Simulation summary

r²SCAN+rVV10 predicts that FeSbTe in P2<sub>1</sub>/c has a cell volume of 241.4 Å³ and a number of formula units Z of 4.

DFT (LDA) gives CaYRh4 in F-43m a cell volume of 403.3 Å³ and a number of formula units Z of 4.

DFT-PBEsol gives Rb<sub>3</sub>OI in Pm-3m a cell volume of 169.6 Å³ and a number of formula units Z of 1.

DFT-PBEsol gives Pt<sub>2</sub>Zr in Immm a cell volume of 102.5 Å³ and a number of formula units Z of 2.

DFT-r2SCAN predicts that Cu<sub>2</sub>Ir<sub>8</sub>SrBa<sub>3</sub>Sb<sub>6</sub> in Fmm2 has a cell volume of 1736 Å³, a number of atoms in the cell of 80 and a volume per atom of 21.69 Å³.

r²SCAN+rVV10 predicts that half-Heusler CuMgSb has a cell volume (12 atoms) of 234.1 Å³.

DFT-r2SCAN gives NiGe<sub>2</sub> in Cmce a cell volume of 355.4 Å³ and a number of formula units Z of 8.

DFT-HSE06 gives MgSr<sub>2</sub>N<sub>6</sub>C<sub>6</sub>O<sub>6</sub> in R-3 a cell volume (hexagonal axes, 63 atoms) of 675.5 Å³.